| crystal | space group | theory | result |
|---|---|---|---|
| CdZnTe2 | Pmn21 | DFT-PBEsol | unit cell volume 247.1 Å³; number of atoms in the cell 8 |
| Sr3Ga4 | Immm | DFT-HSE06 | unit cell volume (Z = 2) 411.1 Å³; volume per atom 29.36 Å³ |
| hexagonal PbGe2C | P-6m2 | PET-MAD-S 1.6 (machine-learned potential) | unit cell volume 167.1 Å³; number of formula units Z 2 |
| NaCl-type CaSe | - | MACE-MPA-0 (machine-learned potential) | unit cell volume 213.2 Å³; number of formula units Z 4 |